At the r²SCAN+rVV10 level, C2/m Sb2AsS2(20-1) on I4/mcm TlInSe2(211) shows a work of separation of 0.403 J/m², a shortest distance across of 2.79 Å and an interface dipole of -0.313 eV.